When glassy SiAlON (24 at.% Si, 14.1 at.% Al, 47 at.% O and 14.8 at.% N) is calculated with r2SCAN+rVV10 (remark: a learned potential made the glass), the density is 2.68 g/cm³. When Ti3NbPt12 (P4/mmm) is calculated with DFT-r2SCAN, the unscreened plasma energy of free electrons is 2.67 eV, the least unscreened plasma energy over polarisations is 2.20 eV, the sunlight absorbed by an opaque piece is 41 %, the daylight through a 10 nm film is 10 %, the width of hyperbolic range is 0.00 eV and the mean interband ε2 from 800 to 2500 nm is 30. We ran HSE06 with spin–orbit coupling on free carriers (electrons) in orthorhombic Ca₂Ta₂O₇ (Cmc2₁, #36) and found that its Seebeck coefficient at 900 K (doping 1e+18 per cm³) is -612 μV/K, its Seebeck coefficient at 900 K (doping 1e+19 per cm³) is -414 μV/K, its Seebeck coefficient at 900 K (doping 1e+20 per cm³) is -220 μV/K and its Seebeck coefficient at 900 K (doping 1e+21 per cm³) is -75 μV/K. We ran GW (G₀W₀@r2SCAN) on monoclinic Rb₂ZnAsH (P2₁/m, #11) and found that its calculated widest gap near the Fermi level is 2.658 eV and its calculated gap between filled and empty levels is 2.658 eV. When tetragonal Y₂VPO₈ (I4̄m2, #119) is calculated with mBJ, the electron effective mass is 2.53 electron masses. We ran DFT-r2SCAN on hexagonal Sr₂Mg₁₇ (P6₃/mmc, #194) and found that its resistivity times mean free path along worst axis is 23.4 ×10⁻¹⁶ Ω m². When SnPb4SeTe4 (C2/m) is calculated with revPBE0, the energy of mixing from Pb5SeTe4 and Sn5SeTe4 in the C2/m structure is -0.659 meV/atom. We ran DFT (LDA) on tetragonal Mn₃Ge (I4/mmm, #139) (remark: not the ground state) and found that its density of states within about 0.2 eV of the Fermi level is 1.109 states/eV per atom, its mean Fermi velocity is 2.147 10⁵ m/s, its spin polarisation near the Fermi level is 8.85 % and its largest spin moment on one atom is 1.474 μB. In experiments on it, the ordered moment is 3.4 μB (D0_22, for Mn, 298 K, composition Mn3.4Ge, site I). When monoclinic ordered WSe₀.₅S₁.₅ (Pm, #6) is calculated with r2SCAN+rVV10 and r2SCAN, the hole Frohlich coupling is 0.008, the hole polaron binding is 0.27 meV, the hole polaron mass is 0.71 m_e and the mean longitudinal polar phonon is 33 meV. When KCrV2O7 (P2/c) is calculated with r2SCAN+U, the Curie temperature is 12 K, the mean field temperature is 24 K, the Curie Weiss temperature is 24 K and the magnon bandwidth is 6.9 meV. We ran r2SCAN with spin–orbit coupling on free carriers (electrons) in triclinic BaAg₂SnSe₃S (P1, #1) (remark: The undoped crystal's own electrons and holes change the coefficient by 10 μV/K or more up to 10¹⁸ per cm³ at 600 K and up to 10¹⁹ at 900 K, and the second set's often at heavier doping and lower temperature too. Those values hang on the gap, and on giving electrons and holes the same relaxation time. r2SCAN usually makes a gap too narrow. HSE06 gives these bands a gap of 0.98 eV) and found that its highest power factor over relaxation time (with a coefficient of at least 100 microvolt per K, 300 K) is 2.3 ×10¹⁰ W/(m K² s) and its highest power factor over relaxation time (with a coefficient of at least 100 microvolt per K, 600 K) is 7.3 ×10¹⁰ W/(m K² s). We ran r2SCAN+U on triclinic Ca₂Mo₃O₈ (P1̄, #2) and found that its nearest neighbours (Mo–O) is 1.92 Å and its nearest neighbours (Ca–O) is 2.32 Å. We ran r2SCAN+rVV10 on tetragonal Mg₃MnTe₄ (P4̄m2, #115) and found that its gap slope with pressure is -18.3 meV/GPa, its calculated gap slope with log volume is 0.72 eV, its calculated least direct gap slope with log volume is 0.66 eV, its log moment slope with log volume is 0.16 and its hydrostatic bulk modulus is 39.6 GPa. We ran DFT-r2SCAN on monoclinic TaNi₂Pt₆ (C2/m, #12) and found that its elastic constant (C46) is 7.1 GPa. We ran r2SCAN+rVV10 on monoclinic AgHg₂InSe₄ (Cm, #8) (remark: without LO-TO splitting) and found that its highest zone-center phonon is 217 cm⁻¹. When Rb2KTlF4 (P2/m) is calculated with DFT-r2SCAN, the energy above hull is 17 meV/atom, the cohesive energy is 3.61 eV/atom, the density is 4.78 g/cm³ and the formation energy with spin-orbit coupling is -2.598 eV/atom. We ran r2SCAN+rVV10 on Cu(001) on La-ended La2SiO5(010) (X1 oxyorthosilicate structure) (remark: this method failed a lab check: a work of adhesion's change between two substrates) and found that its work of separation is 0.90 J/m², its work of adhesion (at most twice the metal's surface energy) is 0.90 J/m² and its contact angle is 124 degrees. When YNbAl4 (F-43m) is calculated with DFT-PBEsol, the lowest optical phonon at the zone centre (negative if imaginary) is 131.4 cm⁻¹. When cubic MgZnSi (F4̄3m, #216) is calculated with DFT-HSE06, the calculated band gap is 0.0 eV. When rhombohedral SrMg₂Sb₂O₈ (R3̄, #148) is calculated with mBEEF, the electron effective mass is 0.42 electron masses. We ran HSE06 with spin–orbit coupling on holes in monoclinic SeS (C2, #5) and found that its Seebeck coefficient at 900 K (doping 1e+18 per cm³) is 721 μV/K, its Seebeck coefficient at 900 K (doping 1e+19 per cm³) is 523 μV/K, its Seebeck coefficient at 900 K (doping 1e+20 per cm³) is 327 μV/K and its Seebeck coefficient at 900 K (doping 1e+21 per cm³) is 155 μV/K. We ran DFT-r2SCAN on triclinic K₄Ga₂O₃(O₂)₂ (P1̄, #2) and found that its calculated band gap is 2.9 eV. We ran DFT-HSE06 on monoclinic HgMoO₄ (C2/c, #15) and found that its calculated band gap is 3.5 eV. When orthorhombic ZrGeTe₄ (Cmc2₁, #36) is calculated with r2SCAN+rVV10, the energy above hull is 0.0 meV/atom, the cohesive energy is 3.94 eV/atom, the density is 6.23 g/cm³ and the formation energy with spin-orbit coupling is -0.595 eV/atom. When fcc Ni(110) on top of cuprite Cu₂O(110) is calculated with r2SCAN+rVV10, the shortest distance across is 1.96 Å. We ran DFT-r2SCAN on BaSrMg2F8 (I-4) and found that its calculated band gap is 7.5 eV. We ran r2SCAN+rVV10 with HSE06 band edges on a Bi vacancy (V_Bi) in monoclinic AgBi₃Te₅ (C2/m, #12) (4i site at (0.03, 0, 0.29), under the growth conditions most favorable for the defect) (remark: further charges may be stable) and found that its formation energy with Fermi level at valence band top (charge +1) is 1.04 eV and its formation energy with Fermi level at valence band top (charge -3) is 1.10 eV. When hexagonal Ra₃PbO (P6₃/mmc, #194) (temperature: 300, doping: 18) is calculated with scattering in proportion to the density of states in r2SCAN with spin-orbit coupling, the Seebeck coefficient with 10¹⁸ electrons per cm³ at 300 K, with scattering in proportion to the density of states is 96 μV/K and the Seebeck coefficient with 10¹⁸ holes per cm³ at 300 K, with scattering in proportion to the density of states is 144 μV/K. When monoclinic LaCu₂O₄ (C2/c, #15) is calculated with r2SCAN+U, the bulk modulus is 156 GPa. When orthorhombic YSO(110) (Cmce, #64) (film thickness 5.1 Å) is calculated with MACE-MPA-0 (machine-learned potential), the surface energy is 1.0 J/m². We ran r2SCAN+rVV10 on triclinic Hg₆As₂Br₂Cl (P1̄, #2) and found that its quadrupole coupling size (Br) is 249 MHz, its highest NQR line (Br) is 125 MHz, its field gradient Vzz (Cl) is -9.70 ×10²¹ V/m², its field gradient's asymmetry (Cl) is 0.21, its quadrupole coupling size (Cl) is 19.2 MHz and its highest NQR line (Cl) is 9.65 MHz. When a P vacancy (V_P) in rhombohedral CdGaPS (R3m, #160) is calculated with DD-RSH-CAM (remark: further charges may be stable), the transition level above valence band (-1/-2) is 2.23 eV and the transition level below conduction band (-1/-2) is 0.14 eV.